| Compound | Space group | Method | Result |
|---|---|---|---|
| Sr<sub>2</sub>PtAgN | P4/mmm | r²SCAN | DOS(E<sub>F</sub>) 0.33 per eV per atom |
| Li<sub>2</sub>Ca<sub>3</sub>PuO<sub>6</sub> | C2/m | r²SCAN | energy above hull (E<sub>hull</sub>) 65 meV per atom; cohesion energy 5.41 eV/atom; volumetric mass density 5.11 g/cm³; formation energy with SOC -2.950 eV/atom |